First-principles data

1. TiFeNiAl (No. 216), +4.5% biaxial strain in the (001) plane, other dimensions held: PBEsol+DMFT γ 14.328 mJ/(mol K²)
2. D019 WCo3: PBEsol+DMFT γ 16.336 mJ/(mol K²)
3. IrPt2Ni (No. 47): PBEsol+DMFT γ 18.452 mJ/(mol K²)
4. Co4Pt3Pd2Ni (P4/mmm): PBEsol+DMFT γ 252.9 mJ/(mol K²)
5. TiVSn2S8 (No. 10), nanosheet, 1 layer: PBEsol+DMFT γ 39.32 mJ/(mol K²)
6. PtSnMoS6 (No. 156): PBEsol+DMFT γ 6.939 mJ/(mol K²)
7. YVN2 (R-3m), on the lattice of YTaN2: PBEsol+DMFT γ 13.544 mJ/(mol K²)
8. TiTe (No. 129): PBEsol+DMFT γ 3.002 mJ/(mol K²)